{"compound": "BaSrMgIn", "space_group": "#216", "method": "DFT (PBEsol)", "frequency of the lowest Γ-point optical mode (negative values denote imaginary frequencies) [cm^-1]": 71.78}
{"compound": "tungsten", "space_group": "#191", "method": "DFT (r2SCAN)", "frequency of the lowest Γ-point optical mode (negative values denote imaginary frequencies) [cm^-1]": -228.5}
{"compound": "Co2AlSi", "space_group": "P4/mmm", "method": "DFT (PBEsol)", "frequency of the lowest Γ-point optical mode (negative values denote imaginary frequencies) [cm^-1]": 192.0}
{"compound": "CuC₂N₂O₂", "space_group": "#2", "method": "rVV10", "remark": "not the ground state", "frequency of the lowest Γ-point optical mode (negative values denote imaginary frequencies) [cm^-1]": 92.38}
{"compound": "CaCuF4", "space_group": "P21/c", "method": "hybrid DFT (HSE06)", "frequency of the lowest Γ-point optical mode (negative values denote imaginary frequencies) [cm^-1]": 57.59}
{"compound": "SrCaCu2", "space_group": "Fm-3m", "method": "DFT (LDA)", "frequency of the lowest Γ-point optical mode (negative values denote imaginary frequencies) [cm^-1]": 62.11}
{"compound": "ZnPtAs", "space_group": "#216", "method": "N12", "frequency of the lowest Γ-point optical mode (negative values denote imaginary frequencies) [cm^-1]": 135.6}
{"compound": "Mg₂SnZn₂Te₅", "space_group": "#44", "system": "keeping the Cd₂SnZn₂Te₅ lattice", "method": "DFT (r2SCAN)", "frequency of the lowest Γ-point optical mode (negative values denote imaginary frequencies) [cm^-1]": 26.16, "⟨ε∞⟩": 7.264, "mean long-wavelength refractive index": 2.695}
{"compound": "MgZnSi", "space_group": "#216", "system": "keeping the MgZnGa lattice", "method": "DFT (PBEsol)", "frequency of the lowest Γ-point optical mode (negative values denote imaginary frequencies) [cm^-1]": 216.1, "dimensionless electron–phonon coupling λel-ph": 0.292, "mean free path of electrons at 300 K [nm]": 13.08}
{"compound": "lithium hafnium chloride", "space_group": "#148", "system": "[112̄0] axis strained uniaxially by -2%", "method": "HSE06+D3", "frequency of the lowest Γ-point optical mode (negative values denote imaginary frequencies) [cm^-1]": 87.01}
{"compound": "gallium monoxide", "space_group": "#44", "system": "[010] axis strained uniaxially by +1%", "method": "DFT (r2SCAN)", "frequency of the lowest Γ-point optical mode (negative values denote imaginary frequencies) [cm^-1]": 134.4, "⟨ε∞⟩": 4.114, "mean long-wavelength refractive index": 2.028}
{"compound": "Rb₃CuI₂", "space_group": "#71", "method": "PET-MAD-S 1.6 (machine-learned potential)", "frequency of the lowest Γ-point optical mode (negative values denote imaginary frequencies) [cm^-1]": 26.57}